DFT results

[HSE06+BSE] BiMg2SbO6 [R-3, no. 148]: 50th-percentile optical transition energy = 6.516 eV